With DFT (r2SCAN), we obtain for a largely disordered CaCr/a-Al₂O₃ gate stack (remark: a learned potential made the glass; this method failed its lab check) an effective gate work function φm,eff of 3.192 eV.